Calculated properties

Compound	Symmetry	Functional	vib. entropy (50 K) [J/(mol K)]	vib. entropy (100 K) [J/(mol K)]	vib. entropy (200 K) [J/(mol K)]	vib. entropy (298 K) [J/(mol K)]	vib. entropy (600 K) [J/(mol K)]	vib. entropy (1000 K) [J/(mol K)]
PdAg2P2O7	C2/c, no. 15	r²SCAN	43	102	198	274	440	581
ordered Mg0.5Zn0.5Te	Cm, no. 8	r2SCAN+rVV10	14.0	33.0	61.0	79.4	113.4	138.6
tritin tetroxide (Sn3O4)	P4_2/mbc, no. 135	r²SCAN	18.9	54.6	119.7	172.2	280.7	366.8
fingerite (V6Cu11O26)	-	r²SCAN	56	219	563	860	1496	2012
lanthanum tantalum oxide La5Ta2O12	C2/m, no. 12	r²SCAN	34	120	294	439	735	969
lanthanum cerium nitride LaCeN2	R-3m, no. 166	r²SCAN	9.2	34.4	82.4	117.2	183.6	234.0
lutetium vanadium oxide Lu2V2O7	P1, no. 1	r2SCAN+U	19	62	152	228	393	526
Sr2CuO3	Immm	r²SCAN	7.8	36.6	97.2	145.2	241.2	315.6